Computed values

When CaO₆PtW (P312) is calculated with TASK, the calculated band gap is 2.62 eV. When Pt₄Ta (I4/m) is calculated with WC, the calculated band gap is 0.00 eV. When CuLaSe₃Sr (Pnma) is calculated with DFT-HSE06, the calculated band gap is 1.87 eV. When In₄SnZn (P2₁/c) is calculated with DFT-r2SCAN, the calculated band gap is 0.00 eV. We ran r2SCAN+U on Ni₄O₁₂P₃ (I4̄2d) and found that its calculated band gap is 0.00 eV. We ran DFT-HSE06 on LaY5Sb6 (C2/m) and found that its calculated band gap is 0.00 eV. When KNa2H3 (P-3m1) is calculated with DFT-HSE06, the calculated band gap is 4.54 eV. When C₁₈H₁₈Cl₂F₄N₂Pd (P1̄) is calculated with DFT-HSE06, the calculated band gap is 3.89 eV. When Hf3Ti7O20 (P21/c) is calculated with DFT-HSE06, the calculated band gap is 3.65 eV. When Ag₂AuPd (I4/mmm) is calculated with DFT-r2SCAN, the calculated band gap is 0.00 eV. When AlInO₃ (Pmn2₁) is calculated with DFT (LDA), the calculated band gap is 1.44 eV. When Nb₆O (C2/m) is calculated with DFT-r2SCAN, the calculated band gap is 0.00 eV. When Hg₄Ra (I4/mmm) is calculated with DFT-r2SCAN, the calculated band gap is 0.00 eV. We ran PBEsol+D3 on AlLaO₆P₂ (R3̄m) and found that its calculated band gap is 2.66 eV. When AsBiHgSn (I2₁2₁2₁) is calculated with DFT (LDA), the calculated band gap is 0.00 eV. We ran DFT-r2SCAN on L21 Ag₂ErIn (remark: 4f levels left out) and found that its calculated band gap is 0.00 eV. We ran evGW0@PBEsol on HfP2O6F2 (P-3m1) and found that its calculated band gap is 8.48 eV. When KAg(NO3)2 (C2/c) is calculated with DFT-HSE06, the calculated band gap is 3.94 eV. We ran DFT-HSE06 on O₇Si₂Sm₂ (P2₁/c) (remark: 4f levels left out) and found that its calculated band gap is 6.50 eV. We ran PBEsol+DMFT on AuHf₂Mn (P4/mmm) and found that its calculated band gap is 0.00 eV. When C₃LuNY₇ (R3m) (at 3 GPa) is calculated with DFT-HSE06, the calculated band gap is 0.00 eV. When rock salt MgTe is calculated with DFT-HSE06, the calculated band gap is 1.07 eV. In the lab, MgTe (phase not stated) shows a band gap of 3.6 eV. When In₂Te₆Zr₃ (C2/m) is calculated with DFT-HSE06, the calculated band gap is 0.00 eV. When C₂F₅LaN₄Ra₃ (Cm) is calculated with DFT-HSE06, the calculated band gap is 4.91 eV. We ran r2SCAN+U+rVV10 on Br₆FeZr (C2/c) and found that its calculated band gap is 2.56 eV. When Sr2In6Ga (P-3m1) is calculated with DFT-HSE06, the calculated band gap is 0.00 eV. We ran r2SCANh on Fe₅O₁₂Y₃ garnet and found that its calculated band gap is 2.74 eV. In the lab, it shows a band gap of 3.0 eV. We ran r2SCAN+rVV10 on I₆Na₂ScTl (R3) and found that its calculated band gap is 2.35 eV. We ran r2SCAN+U on CaCs₄Np₃O₁₂ (Im3̄m) and found that its calculated band gap is 2.17 eV. When AlGaMgO₄ (P4₁22) is calculated with DFT-HSE06, the calculated band gap is 5.87 eV. When GeH₂La₂ (I4/mmm) is calculated with DFT-HSE06, the calculated band gap is 0.00 eV. We ran DFT-HSE06 on MgPt₈ (I4/mmm) and found that its calculated band gap is 0.00 eV.